Within r²SCAN, Hf<sub>3</sub>Ni (Cmcm) is found to have a Fermi-level DOS projected onto Hf 5d orbitals (per eV per Hf atom) of 1.10 and a Fermi-level DOS projected onto Ni 3d orbitals (per eV per Ni atom) of 0.38.
CoRh<sub>2</sub> (P-3m1) was studied in r²SCAN, where its Fermi-level DOS projected onto Co 3d orbitals (per eV per Co atom) equals 1.04 and its Fermi-level DOS projected onto Rh 4d orbitals (per eV per Rh atom) equals 1.14.
La<sub>5</sub>InAl<sub>5</sub> (P-6m2) was studied in r²SCAN, where its Fermi-level DOS projected onto La 5d orbitals (per eV per La atom) equals 0.93, its Fermi-level DOS projected onto La 4f orbitals (per eV per La atom) equals 0.093, its Fermi-level DOS projected onto In 5s orbitals (per eV per In atom) equals 0.035, its Fermi-level DOS projected onto In 5p orbitals (per eV per In atom) equals 0.32 and its Fermi-level DOS projected onto Al 3p orbitals (per eV per Al atom) equals 0.28.
Zr<sub>2</sub>MoIr (P4/mmm) was studied in r²SCAN, where its Fermi-level DOS projected onto Zr 4d orbitals (per eV per Zr atom) equals 0.32, its Fermi-level DOS projected onto Mo 4d orbitals (per eV per Mo atom) equals 1.21 and its Fermi-level DOS projected onto Ir 5d orbitals (per eV per Ir atom) equals 0.46.